Simulation summary

With r2SCAN+rVV10, we obtain for Zn3(CN2)2(OH)F [Imm2, #44] a total magnetic moment per formula unit of 0.00 μB. Calculations on MnFe2Pb3 [Cmmm] with PBEsol+SOC (remark: another spin order may be lower) yield a magnetic moment of 7.88 μB/formula unit. With r2SCAN+rVV10, we obtain for Ag3RuCl6 [Pna21, #33] (remark: the magnetic order is undecided) a total spin moment of 1.0 μB/formula unit. Calculations on YScMn2O6 [P-3m1, #164] with PBE (remark: not the ground state) yield a net magnetisation per formula unit of 7.99 Bohr magnetons. Calculations on C6H6Cl6FeO9Ru2 [P-1, #2] with rVV10 yield a total spin moment of 4.00 μB per formula unit. Calculations on GaSiHSe [Pnma, #62] with r2SCAN yield a magnetic moment per formula unit of 0.00 μB. With r2SCAN+U, we obtain for CaMn3Si2O8 [Pmn21, #31] a total magnetic moment of 0.00 μB/formula unit. With r2SCAN+U, we obtain for Cu3WO5 [Pma2] a net magnetic moment of 0.00 μB/formula unit. Calculations on FePd3 [P4/mmm, #123] with revPBE (remark: not the ground state) yield a magnetic moment per formula unit of 3.89 μB. With r2SCAN+rVV10, we obtain for Pt3Sn2OsTe6 [P-3m1, #164] a net magnetic moment of 0.00 μB/formula unit. With LDA+SOC, we obtain for MnCu [P4/mmm, #123] a net moment of 0.00 μB/formula unit. With r2SCAN, we obtain for Ti2Cu3Al3 [Pmmm, #47] a total magnetic moment of 0.00 μB per formula unit. With vdW-DF-cx, we obtain for MnBi2Te4 [R-3m] (remark: other calculations of this phase find no net moment) a net moment of 5.00 μB/formula unit. With r2SCAN+U+rVV10, we obtain for NaSn2VCl8 [P2/m] a total spin moment of 0.00 μB per formula unit. With r2SCAN, we obtain for ZrTa2Tc3 [P4/mmm, #123] a net magnetic moment of 0.00 μB per formula unit. Calculations on Ni4Au [R-3m] with LDA (remark: another spin order may be lower) yield a total magnetic moment of 2.26 μB per formula unit. Calculations on AgIn3Sb2Te2 [P-4m2, #115] with HSEsol yield a magnetic moment per formula unit of 0.00 μB. Calculations on CoNbTe2 [Cmce, #64] with PBE yield a net magnetic moment of 0.00 μB/formula unit. With rev-vdW-DF2, we obtain for TaWCo6 [Pmm2, #25] (remark: another spin order may be lower) a net moment of 2.38 μB/formula unit. With r2SCAN, we obtain for Zr6MnBi2 [P-62m] a net magnetisation per formula unit of 0.00 Bohr magnetons. With r2SCAN+rVV10, we obtain for ZnS2 [P-421m] a total magnetic moment of 0.00 μB per formula unit. Calculations on AlSeF7 [Cc, #9] with r2SCAN yield a magnetic moment of 0.00 μB per formula unit. With PBE, we obtain for Li2CuO2(O2) [C2/m, #12] a magnetic moment of 1.00 μB/formula unit. Calculations on CaCr2O(PO4)2 [Pnma, #62] with r2SCAN+U yield a total magnetic moment per formula unit of 6.00 μB.